At the r2SCAN level, CaAu6Al (P4/mmm) shows a principal component of the electric field gradient at the calcium site of 2.71 ×10²¹ V/m², a η of the EFG at Ca of 0.00, a magnitude of the Ca quadrupole coupling constant of 2.68 MHz, a highest Ca NQR frequency of 0.573 MHz, a principal component of the electric field gradient at the aluminum site of -0.70 ×10²¹ V/m² and a η of the EFG at Al of 0.00.
At the HSE06 level, BeAl2S4 (I-4) shows a net magnetic moment μ of 0.0 μ_B/atom.